Calculated properties

Task: estimate the PBEsol result for ordered Mg<sub>0.5</sub>Zn<sub>0.5</sub>S (Pmc2<sub>1</sub>) (ε_[010] = -1.2%, uniaxial).
Answer: directionally averaged hole effective mass (harmonic mean) 0.643 m_e, strain-induced change in total energy 0.664 meV per atom and stress along the uniaxial loading direction (positive for tension) -0.804 GPa